First-principles data

r²SCAN predicts that Co2Nb2Ti5Zn (space group P4/mbm) has a unit cell volume (20 atoms) of 315.2 Å³.

HSE06+D3 gives Cu2Y (space group Imma) a conventional cell volume (12 atoms) of 203.0 Å³.

GGA-PBEsol gives B4 MgO a unit cell volume of 47.40 Å³ and a number of atoms in the cell of 4.

r²SCAN predicts that Al6ScY2 (space group P6/mmm) has a unit cell volume (Z = 1) of 180.5 Å³.